[r²SCAN] La₂Sc₂CSb₂ (No. 139): unscreened plasma energy of free electrons = 2.55 eV, least unscreened plasma energy over polarisations = 2.21 eV, lowest plasmon = 14.35 eV, sunlight absorbed by an opaque piece = 60 %, daylight through a 10 nm film = 41 %, width of hyperbolic range = 0.00 eV
[r²SCAN+rVV10] La₄RhPtTe₂ (No. 10): unscreened plasma energy of free electrons = 2.89 eV, least unscreened plasma energy over polarisations = 2.75 eV, lowest plasmon = 12.90 eV, sunlight absorbed by an opaque piece = 61 %, daylight through a 10 nm film = 47 %, width of hyperbolic range = 0.00 eV
[r²SCAN+rVV10] Y4SnTe2Se (P2/m): unscreened plasma energy of free electrons = 3.66 eV, least unscreened plasma energy over polarisations = 3.18 eV, lowest plasmon = 15.76 eV, sunlight absorbed by an opaque piece = 59 %, daylight through a 10 nm film = 47 %, width of hyperbolic range = 0.00 eV
[r²SCAN] K₆InSn₂ (No. 166): unscreened plasma energy of free electrons = 2.06 eV, least unscreened plasma energy over polarisations = 1.06 eV, lowest plasmon = 6.79 eV, sunlight absorbed by an opaque piece = 61 %, daylight through a 10 nm film = 50 %, width of hyperbolic range = 0.32 eV
[r²SCAN] PdSnSe₂ (No. 31): unscreened plasma energy of free electrons = 2.36 eV, least unscreened plasma energy over polarisations = 1.30 eV, lowest plasmon = 18.14 eV, sunlight absorbed by an opaque piece = 49 %, daylight through a 10 nm film = 23 %, width of hyperbolic range = 0.13 eV
[r²SCAN] ScRu₄Sn₆ (No. 121): unscreened plasma energy of free electrons = 1.46 eV, least unscreened plasma energy over polarisations = 1.36 eV, lowest plasmon = 16.23 eV, sunlight absorbed by an opaque piece = 53 %, daylight through a 10 nm film = 26 %, width of hyperbolic range = 0.00 eV
[r²SCAN] Ti₄AlC₃ (No. 194): unscreened plasma energy of free electrons = 3.01 eV, least unscreened plasma energy over polarisations = 1.67 eV, lowest plasmon = 12.15 eV, sunlight absorbed by an opaque piece = 48 %, daylight through a 10 nm film = 24 %, width of hyperbolic range = 0.00 eV
[r²SCAN] Mg₄Rh₂GeSi (No. 187): unscreened plasma energy of free electrons = 5.15 eV, least unscreened plasma energy over polarisations = 1.14 eV, lowest plasmon = 16.57 eV, sunlight absorbed by an opaque piece = 43 %, width of hyperbolic range = 0.31 eV
[r²SCAN] Mg₂TiPt₉ (No. 123): unscreened plasma energy of free electrons = 4.82 eV, least unscreened plasma energy over polarisations = 4.35 eV, lowest plasmon = 21.17 eV, plasmonic quality −ε1/ε2 at 633 nm = 0.00, sunlight absorbed by an opaque piece = 36 %, daylight through a 10 nm film = 11 %
[r²SCAN] Hf2PdH2 (I4/mmm): unscreened plasma energy of free electrons = 5.10 eV, least unscreened plasma energy over polarisations = 4.94 eV, plasmonic quality −ε1/ε2 at 633 nm = 0.29, sunlight absorbed by an opaque piece = 45 %, daylight through a 10 nm film = 46 %, mean interband ε2 from 800 to 2500 nm = 24
[r²SCAN] CaIrZn (No. 12): unscreened plasma energy of free electrons = 2.55 eV, least unscreened plasma energy over polarisations = 1.91 eV, lowest plasmon = 11.99 eV, sunlight absorbed by an opaque piece = 49 %, daylight through a 10 nm film = 22 %, width of hyperbolic range = 0.00 eV
[r²SCAN] SrPd₂In (No. 51): unscreened plasma energy of free electrons = 4.53 eV, least unscreened plasma energy over polarisations = 4.11 eV, lowest plasmon = 9.92 eV, plasmonic quality −ε1/ε2 at 633 nm = 0.56, sunlight absorbed by an opaque piece = 38 %, daylight through a 10 nm film = 33 %
[r²SCAN] Sr2Au3In4Ga (P-4m2): unscreened plasma energy of free electrons = 5.23 eV, least unscreened plasma energy over polarisations = 4.08 eV, lowest plasmon = 10.79 eV, plasmonic quality −ε1/ε2 at 633 nm = 0.92, sunlight absorbed by an opaque piece = 33 %, daylight through a 10 nm film = 34 %
[r²SCAN] Ca2TiIr3Ge4 (P-4m2): unscreened plasma energy of free electrons = 4.32 eV, least unscreened plasma energy over polarisations = 2.27 eV, lowest plasmon = 17.48 eV, plasmonic quality −ε1/ε2 at 633 nm = 0.39, sunlight absorbed by an opaque piece = 40 %, daylight through a 10 nm film = 31 %
[r²SCAN] ordered Ba₀.₅Sr₀.₅Zn₅ (No. 47): unscreened plasma energy of free electrons = 5.18 eV, least unscreened plasma energy over polarisations = 4.29 eV, lowest plasmon = 11.04 eV, plasmonic quality −ε1/ε2 at 633 nm = 0.19, sunlight absorbed by an opaque piece = 31 %, daylight through a 10 nm film = 15 %